Calculated properties

Within DFT-r2SCAN, GdVB4 (Pbam) is found to have a unit cell volume of 243.8 Å³, a number of formula units Z of 4 and a volume per atom of 10.16 Å³.
hexagonal K6O (P63/m) was studied in DFT-r2SCAN, where its unit cell volume (28 atoms) equals 1585 Å³.
Within SevenNet-l3i5 (machine-learned potential), tetragonal In2O2Te (I4/mmm) is found to have a unit cell volume of 173.6 Å³ and a number of formula units Z of 2.
Within r2SCAN+rVV10, triclinic C19H11Cl2N3O2S (P-1) is found to have a unit cell volume (76 atoms) of 836.8 Å³ and a volume per atom of 11.01 Å³.
Within DFT-HSE06, AgHg2GaTe4 (I-42m) is found to have a unit cell volume of 529.2 Å³, a number of atoms in the cell of 16 and a volume per atom of 33.08 Å³.
Within rVV10, monoclinic Te4Bi3AsCl4 (Cm) is found to have a unit cell volume of 772.5 Å³, a number of atoms in the cell of 24 and a volume per atom of 32.19 Å³.
Bi4O7 (P-1) was studied in DFT-r2SCAN, where its unit cell volume (Z = 2) equals 343.8 Å³.
rhombohedral Lu2IrNi3 (R-3m) was studied in DFT (LDA), where its unit cell volume (hexagonal axes, 18 atoms) equals 260.0 Å³ and its volume per atom equals 14.45 Å³.
orthorhombic NaGaBr2Cl2 (Fmm2) was studied in DFT-r2SCAN, where its unit cell volume (24 atoms) equals 752.2 Å³.
trigonal SrRuFeO6 (P-31c) was studied in CHGNet 0.3.0 (machine-learned potential), where its unit cell volume (Z = 2) equals 248.7 Å³.
Ru2HfAl (P4/mmm) was studied in DFT-r2SCAN, where its unit cell volume (Z = 1) equals 60.32 Å³.
WGeSi (I4mm) was studied in PET-OMAD-S (machine-learned potential), where its unit cell volume (6 atoms) equals 84.83 Å³ and its volume per atom equals 14.14 Å³.